Calculated properties

crystal, space group, method, remark, result
HfN, P63/mmc, DFT-PBEsol, -, volume of the conventional unit cell (4 atoms) 47.10 Å³
zinc telluride, "R3m, no. 160", DFT-PBEsol, -, unit cell volume (hexagonal axes) 837.5 Å³; number of atoms in the cell 30; volume per atom 27.92 Å³
BaRuCoO5, "C2/c, no. 15", DFT-PBEsol, doubtful, unit-cell volume (32 atoms) 424.1 Å³; volume per atom 13.25 Å³
Zr2FeSi2, C2/m, DFT (r2SCAN), -, cell volume (20 atoms) 326.2 Å³
Cu2AlBS4, "Aem2, no. 39", DFT-PBEsol, -, unit cell volume (Z = 4) 512.7 Å³; volume per atom 16.02 Å³
Ga4SnS7, Pc, rVV10, -, unit cell volume 571.2 Å³; number of formula units Z 2
Ca2ScSe3, Immm, MS-PBEl, -, volume of the unit cell (Z = 2) 295.3 Å³
wurtzite zinc selenide, -, DFT (r2SCAN), -, unit cell volume 91.04 Å³; number of atoms in the cell 4; volume per atom 22.76 Å³
ordered MoS0.5SeTe0.5, "P3m1, no. 156", DFT (LDA), -, unit cell volume (6 atoms) 118.7 Å³
Fe4Pt5, "I4/mmm, no. 139", DFT (r2SCAN), -, cell volume V (18 atoms) 255.4 Å³
CsPb2F5, "I4/mmm, no. 139", DFT (r2SCAN), -, unit cell volume (Z = 2) 309.8 Å³
Cu2GaMnSe4, "Fmm2, no. 42", DFT-PBEsol, -, unit-cell volume (Z = 4) 683.1 Å³; volume per atom 21.35 Å³
CdAgBi, "P63mc, no. 186", DFT (r2SCAN), -, unit-cell volume (Z = 2) 153.4 Å³
TiIrPtNi, "Pmmm, no. 47", DFT-PBEsol, -, unit cell volume (Z = 1) 53.72 Å³; volume per atom 13.43 Å³
Nb2CrMn, "Fm-3m, no. 225", HISS, -, cell volume V 228.8 Å³; number of formula units Z 4
Zn2HgSe2Te, Cm, SOGGA, -, volume of the conventional unit cell (Z = 2) 310.9 Å³; volume per atom 25.91 Å³